Compound  Symmetry  Case  Method  Remark  Result
Sr6Y2Al4O15  C2  N on O's site, site 2a at 0 0.5 0, in the growth that favours it most  r²SCAN with HSE06 band edges  -  formation energy with Fermi level at valence band top (charge 0) 2.19 eV; formation energy with Fermi level at valence band top (charge -1) 4.53 eV
zinc-blende ZnSe  F-43m  point defect Cu_Zn, at the chemical potential limit most favorable to the defect  r²SCAN with HSE06 band edges  further charges may be stable  formation energy with Fermi level at valence band top (charge 0) 0.25 eV; formation energy with Fermi level at valence band top (charge -1) 1.37 eV
Cu2CdGeTe3S  Cm  point defect Dy_Cd, at the chemical potential limit most favorable to the defect  r²SCAN+rVV10 with HSE06 band edges  -  formation energy with Fermi level at valence band top (charge +1) 1.62 eV; formation energy with Fermi level at valence band top (charge 0) 2.35 eV; formation energy with Fermi level at valence band top (charge -1) 3.47 eV
SrLaInO4  Pca21  point defect Sn_In, at the chemical potential limit most favorable to the defect  r²SCAN with HSE06 band edges  further charges may be stable  formation energy with Fermi level at valence band top (charge +1) -2.55 eV; formation energy with Fermi level at valence band top (charge -1) 5.04 eV